| crystal | theory | remark | conduction band offset ΔE_c (positive if lower in Si) [eV] |
|---|---|---|---|
| tetragonal CuGaSe₂(110)/cubic Si(110) heterostructure | r²SCAN+rVV10 | this method missed its lab check | -0.24 |